ordered CdPbSe₀.₅S₁.₅ (#5); DFT (LDA); unit cell volume 360.9 Å³; number of atoms in the cell 16
Al₂NiSc (#63); DFT (LDA); unit cell volume (16 atoms) 242.5 Å³
BiPSr₃ (#221); r2SCAN+rVV10; unit cell volume (Z = 1) 188.2 Å³
BiFeO₃ (#55); r2SCAN+U; unit cell volume 260.4 Å³; number of formula units Z 4
Al₃Co₄Ni (#160); PET-OMat-S (machine-learned potential); unit cell volume (hexagonal axes) 292.8 Å³; number of formula units Z 3
Ag₂Au₈InSn (#12); DFT-PBEsol; unit cell volume (Z = 2) 424.3 Å³; volume per atom 17.68 Å³
CdSe₄Zn₃ (#115); PET-OMat-S+D3(BJ) (machine-learned potential); unit cell volume 192.6 Å³; number of formula units Z 1
ordered Na₀.₅Li₀.₅Ta₀.₅Nb₀.₅O₃ (#146); SCAN; unit cell volume (hexagonal axes) 341.0 Å³; number of atoms in the cell 30; volume per atom 11.37 Å³
Ga₂Y (#191); DFT-PBE; unit cell volume 63.76 Å³; number of atoms in the cell 3; volume per atom 21.25 Å³
In₄SSeTe₂ (#156); r2SCAN+D3(BJ)-ATM+SOC; unit cell volume 256.2 Å³; number of formula units Z 1
AlGa₂InP₄ (#8); PET-OMAD-S (machine-learned potential); unit cell volume 342.9 Å³; number of formula units Z 2; volume per atom 21.43 Å³
Sc2W4Si3C3 (C2/m); DFT (r2SCAN); unit cell volume 320.4 Å³; number of formula units Z 2